- Cs$_2$SrEuSb$_2$ (space group P$\bar{4}$m2): r²SCAN+rVV10 electron effective mass in the ab plane 0.42 m_0, m$_e$* along c 0.48 m_0
- Ag$_2$InAlTe$_4$ (space group I$\bar{4}$): r²SCAN+rVV10 bulk modulus K 47 GPa
- Sn3Se7 (space group P-1): r²SCAN+rVV10 cell volume per atom 26.8 Å^3/atom
- Ni$_2$Rh$_2$Zn (space group C2/m): r²SCAN + SOC μ$_{orb}$ of Ni (spins ∥ b) 0.042 μ_B